Computed values

* BaHgSe2 [Pmc21]: DFT-r2SCAN formation energy -1.36 eV per atom
* CsRbNa2TiTe4 [P2]: DFT-r2SCAN hole mass (harmonic mean over directions) 0.956 m_e, highest zone-centre vibration of the computed cell 287.7 cm⁻¹, energy of mixing from Cs2Na2TiTe4 and Rb2Na2TiTe4 in the C222 structure -1.356 meV/atom
* LiBiPd2O4 [P4/nmm]: DFT-r2SCAN (remark: without LO-TO splitting) highest zone-center phonon frequency 585 cm⁻¹
* K2TaBr6 [P21/c]: r²SCAN+rVV10 effective density of valence states at 300 K 1.1e+20 per cm³, distance to the next valence band of its spin 0.00 eV, distance to the valence top of the other spin 2.42 eV